compound & symmetry & theory & result & measured \\
\hline
Pt$_{4}$RhNb & C2/m & r2SCAN & elastic constant C$_{44}$ 102 GPa; elastic constant C$_{55}$ 92.3 GPa; elastic constant C$_{66}$ 111 GPa; elastic constant C$_{15}$ 26.0 GPa; elastic constant C$_{25}$ -34.7 GPa; elastic constant C$_{35}$ 2.0 GPa & - \\
Sc2NiIrGa4 & Amm2 & r2SCAN & elastic constant C$_{44}$ 37.4 GPa; elastic constant C$_{55}$ 73.5 GPa; elastic constant C$_{66}$ 96.5 GPa & - \\
Sn$_{2}$BaF$_{6}$ & C2/c & r2SCAN & elastic constant C$_{46}$ -6.2 GPa & - \\
Bi$_{2}$Sr$_{5}$Te$_{2}$S$_{6}$ & P$\bar{3}$m1 & r2SCAN+rVV10 & elastic constant C$_{11}$ 88.5 GPa; elastic constant C$_{12}$ 23.5 GPa; elastic constant C$_{13}$ 24.5 GPa; elastic constant C$_{33}$ 52.7 GPa; elastic constant C$_{44}$ 24.6 GPa; elastic constant C$_{14}$ 9.4 GPa & - \\
PtRuV$_{2}$ & C2/m & r2SCAN & elastic constant C$_{44}$ 97.4 GPa; elastic constant C$_{55}$ 93.4 GPa; elastic constant C$_{66}$ 111 GPa; elastic constant C$_{15}$ 1.9 GPa; elastic constant C$_{25}$ -2.8 GPa; elastic constant C$_{35}$ -1.4 GPa & - \\
wolframite-type MoNiO$_{4}$ & - & r2SCAN+U & elastic constant C$_{44}$ 73.1 GPa; elastic constant C$_{55}$ 93.5 GPa; elastic constant C$_{66}$ 26.5 GPa; elastic constant C$_{15}$ -11.0 GPa; elastic constant C$_{25}$ 5.7 GPa; elastic constant C$_{35}$ -33.5 GPa & - \\
CrCuSe$_{2}$ & R3m & r2SCAN & elastic constant C$_{11}$ 128 GPa; elastic constant C$_{12}$ 48.9 GPa; elastic constant C$_{13}$ 59.2 GPa; elastic constant C$_{33}$ 172 GPa; elastic constant C$_{44}$ 31.4 GPa; elastic constant C$_{14}$ -6.1 GPa & - \\
Mn2Si & Immm & r2SCAN & elastic constant C$_{44}$ 92.4 GPa; elastic constant C$_{55}$ 43.6 GPa; elastic constant C$_{66}$ 63.2 GPa & - \\
Rh$_{2}$Co & Cm & r2SCAN & elastic constant C$_{46}$ 5.2 GPa & - \\
Janus SnSeS & P3m1 & r2SCAN+rVV10 and r2SCAN & elastic constant C$_{11}$ 123 GPa; elastic constant C$_{12}$ 33.4 GPa; elastic constant C$_{13}$ 12.1 GPa; elastic constant C$_{33}$ 28.0 GPa; elastic constant C$_{44}$ 9.1 GPa; elastic constant C$_{14}$ -0.9 GPa & - \\
Hf$_{6}$Si$_{2}$P & P$\bar{6}$2m & r2SCAN & elastic constant C$_{11}$ 276 GPa; elastic constant C$_{12}$ 83.4 GPa; elastic constant C$_{13}$ 106 GPa; elastic constant C$_{33}$ 222 GPa; elastic constant C$_{44}$ 109 GPa & - \\
ZrTe3 & P21/m & r2SCAN+rVV10 & elastic constant C$_{46}$ 0.0 GPa & - \\
Ag$_{2}$Y$_{2}$Te$_{3}$Se & Cm & r2SCAN+rVV10 and r2SCAN & elastic constant C$_{46}$ -2.5 GPa & - \\
Rh$_{9}$MnNb$_{2}$ & P4/mmm & r2SCAN & elastic constant C$_{11}$ 386 GPa; elastic constant C$_{12}$ 181 GPa; elastic constant C$_{13}$ 182 GPa; elastic constant C$_{33}$ 384 GPa; elastic constant C$_{44}$ 174 GPa; elastic constant C$_{66}$ 183 GPa & - \\
Sn$_{3}$Nb$_{4}$Ti$_{4}$ & I4/mmm & r2SCAN & elastic constant C$_{11}$ 190 GPa; elastic constant C$_{12}$ 127 GPa; elastic constant C$_{13}$ 99.0 GPa; elastic constant C$_{33}$ 233 GPa; elastic constant C$_{44}$ 65.6 GPa; elastic constant C$_{66}$ 73.5 GPa & - \\
Co$_{2}$V$_{2}$Y & I4/mmm & r2SCAN & elastic constant C$_{11}$ 234 GPa; elastic constant C$_{12}$ 132 GPa; elastic constant C$_{13}$ 107 GPa; elastic constant C$_{33}$ 183 GPa; elastic constant C$_{44}$ 59.3 GPa; elastic constant C$_{66}$ 75.2 GPa & - \\
Ni$_{10}$ZrLa & Pmmm & r2SCAN & elastic constant C$_{11}$ 316 GPa; elastic constant C$_{12}$ 109 GPa; elastic constant C$_{13}$ 99.8 GPa; elastic constant C$_{22}$ 261 GPa; elastic constant C$_{23}$ 131 GPa; elastic constant C$_{33}$ 254 GPa & - \\
CuPr2O4 & Cmce & r2SCAN & elastic constant C$_{11}$ 250 GPa; elastic constant C$_{12}$ 102 GPa; elastic constant C$_{13}$ 104 GPa; elastic constant C$_{22}$ 276 GPa; elastic constant C$_{23}$ 105 GPa; elastic constant C$_{33}$ 163 GPa & - \\
Ca2Ni4ZnGe3 & P-4m2 & r2SCAN & elastic constant C$_{11}$ 163 GPa; elastic constant C$_{12}$ 52.4 GPa; elastic constant C$_{13}$ 97.1 GPa; elastic constant C$_{33}$ 136 GPa; elastic constant C$_{44}$ 45.4 GPa; elastic constant C$_{66}$ 24.5 GPa & - \\
C9H11AlO2Se & P-1 & r2SCAN+rVV10 & elastic constant C$_{24}$ 1.5 GPa; elastic constant C$_{25}$ 0.0 GPa; elastic constant C$_{26}$ -0.4 GPa; elastic constant C$_{34}$ -2.4 GPa; elastic constant C$_{35}$ -1.8 GPa; elastic constant C$_{36}$ 0.3 GPa & - \\
fluorite CaF$_{2}$ & - & r2SCAN & elastic constant C$_{11}$ 172 GPa; elastic constant C$_{12}$ 48.6 GPa; elastic constant C$_{44}$ 35.3 GPa & C11 = 164.4 GPa (cubic, single crystal, 298 K), C12 = 44.62 GPa (single crystal, 295.5 K), C44 = 33.8 GPa (fluorite, single crystal, 295.5 K, adiabatic) \\
AuLaN & I4/mmm & r2SCAN & elastic constant C$_{11}$ 139 GPa; elastic constant C$_{12}$ 47.6 GPa; elastic constant C$_{13}$ 59.2 GPa; elastic constant C$_{33}$ 248 GPa; elastic constant C$_{44}$ 1.8 GPa; elastic constant C$_{66}$ 42.3 GPa & - \\
AuTa$_{4}$C$_{2}$P & P$\bar{6}$m2 & r2SCAN & elastic constant C$_{11}$ 393 GPa; elastic constant C$_{12}$ 136 GPa; elastic constant C$_{13}$ 174 GPa; elastic constant C$_{33}$ 418 GPa; elastic constant C$_{44}$ 124 GPa & - \\
NiGeO$_{3}$ & Pmma & r2SCAN+U & elastic constant C$_{11}$ 60.0 GPa; elastic constant C$_{12}$ 57.2 GPa; elastic constant C$_{13}$ 50.8 GPa; elastic constant C$_{22}$ 342 GPa; elastic constant C$_{23}$ 78.9 GPa; elastic constant C$_{33}$ 159 GPa & - \\